- GaIn5P6 (C222): PET-MAD-S 1.6 (machine-learned potential) unit-cell volume (24 atoms) 593.5 Å³, volume per atom 24.73 Å³
- AgRhPd (P2/m): r²SCAN+rVV10 conventional cell volume 89.95 Å³, number of formula units Z 2
- Rh2VMg (Fm-3m): DFT-PBEsol unit cell volume (Z = 4) 220.4 Å³, volume per atom 13.78 Å³
- BaPdAlSi2 (I-4m2): DFT-r2SCAN cell volume (Z = 2) 201.5 Å³, volume per atom 20.15 Å³
- AlLaO3 (P2_1/m): DFT-PBEsol unit cell volume 138.7 Å³, number of atoms in the cell 10, volume per atom 13.87 Å³
- AlInZnO4 (Cmcm): DFT-r2SCAN unit cell volume (28 atoms) 322.3 Å³
- Hf3CdN4 (Pm-3m): DFT-PBEsol unit cell volume (Z = 1) 94.16 Å³
- Co7BiO12 (Im-3): PBE+U unit cell volume (Z = 2) 374.0 Å³